Simulation summary

## Pd<sub>10</sub>InGaAs<sub>2</sub> [P4/mmm, #123]
r2SCAN results
volume of the unit cell: 220.9 Å³
number of formula units Z: 1

## Au<sub>2</sub>ZrAl [P4/mmm, #123]
HSE06 results
volume of the unit cell (Z = 1): 70.81 Å³
volume per atom: 17.70 Å³

## rammelsbergite (NiAs<sub>2</sub>)
LDA results
volume of the unit cell (6 atoms): 94.10 Å³

## Cd6S2Se3Te [Pm]
PET-MAD-S 1.6 (machine-learned potential) results
volume of the unit cell: 343.1 Å³
number of atoms in the cell: 12

## Zr2IrRh3 [R-3m]
PET-OMat-S (machine-learned potential) results
volume of the unit cell (hexagonal axes): 301.2 Å³
number of formula units Z: 3

## PtPd<sub>2</sub>Sn [P4/mmm, #123]
PBEsol results
volume of the unit cell: 63.22 Å³
number of formula units Z: 1

## Ag<sub>2</sub>PdF<sub>6</sub> [P-31m, #162]
r2SCAN results
volume of the unit cell (Z = 1): 127.5 Å³
volume per atom: 14.17 Å³

## Ca<sub>2</sub>H<sub>2</sub>(CN<sub>2</sub>) [P-3m1, #164]
r2SCAN results
volume of the unit cell: 97.44 Å³
number of atoms in the cell: 7